- orthorhombic SnSi3 (Pmma), -3% uniaxial strain along [001]: DFT-LDA density of states within about 0.2 eV of the Fermi level 0.113 states/eV per atom
- Sr2AuZn (Amm2): vdW-DF2 (remark: doubtful: it relaxed to a cell whose proportions differ from the given one's by over 8%) density of states within about 0.2 eV of the Fermi level 0.629 states/eV per atom, mean Fermi velocity 4.256 10⁵ m/s
- tetragonal Ta2MoGa (P4/mmm): WC density of states within about 0.2 eV of the Fermi level 0.629 states/eV per atom
- orthorhombic ZrV2Ti3Ge2Si (Amm2): r2SCAN meta-GGA (remark: doubtful: the average over energy may be far from the value at the Fermi level itself, and can even change the other way) density of states within about 0.2 eV of the Fermi level 0.422 states/eV per atom
- OsSi2 (P4/mmm): r2SCAN meta-GGA density of states within about 0.2 eV of the Fermi level 0.192 states/eV per atom
- tetragonal CoPd3 (I4/mmm): HISS density of states within about 0.2 eV of the Fermi level 0.345 states/eV per atom, spin polarisation near the Fermi level -37.50 %, largest spin moment on one atom 2.710 μB; vs experiment: CoPd3 (phase not stated): ordered moment 2 μB (for Co, neutron diffraction)
- In3AuSb4 (I-42m): vdW-DF density of states within about 0.2 eV of the Fermi level 0.628 states/eV per atom
- Sc4Ir3 (R-3m), (0001) surface, 7.3 Å film: DFT (PBEsol) density of states within about 0.2 eV of the Fermi level 0.582 states/eV per atom